Computed values

Q: What does PET-MAD-S 1.6 (machine-learned potential) give for CaYAuSn (F-43m, #216)?
A: The volume of the unit cell (Z = 4) is 415.0 Å³.

Q: What does PET-OMat-S+D3(BJ) (machine-learned potential) give for InGaAlAs3 (Pm, #6)?
A: The unit cell volume (12 atoms) is 295.6 Å³ and the volume per atom is 24.64 Å³.

Q: What does DFT-r2SCAN give for Ag2B2TeS3 (C2, #5)?
A: The unit cell volume is 284.2 Å³, the number of atoms in the cell is 16 and the volume per atom is 17.76 Å³.

Q: What does DFT-r2SCAN give for Mg2Co3Sn (P63/mmc)?
A: The cell volume V (12 atoms) is 183.7 Å³.

Task: estimate the r²SCAN+U result for YPtCrO5 (P21/c, #14).
Answer: volume of the unit cell 362.6 Å³ and number of atoms in the cell 32

Q: What does DFT-PBEsol give for AlSn2TaO6 (Fm-3m)?
A: The conventional cell volume is 472.5 Å³ and the number of atoms in the cell is 40.

Task: estimate the rigid-ion Morse (force field) result for GeSi2O6 (C222, #21).
Answer: unit cell volume 268.0 Å³, number of atoms in the cell 18 and volume per atom 14.89 Å³

Q: What does DFT-r2SCAN give for K2ZrO3 (Cmc21)?
A: The cell volume is 428.6 Å³, the number of formula units Z is 4 and the volume per atom is 17.86 Å³.

Task: estimate the DFT-r2SCAN result for LaAg35 (P-6m2).
Answer: volume of the unit cell (36 atoms) 642.6 Å³

Q: What does r²SCAN+rVV10 give for Ge2SbAsSe2 (P3m1)?
A: The unit cell volume is 145.7 Å³ and the number of atoms in the cell is 6.

Task: estimate the DFT-PBE result for ScIrGa (Pnma, #62).
Answer: cell volume V (12 atoms) 207.6 Å³

Q: What does MACE-MPA-0 (machine-learned potential) give for Sn2GeSiO8 (I-4, #82)?
A: The cell volume V is 249.9 Å³ and the number of formula units Z is 2.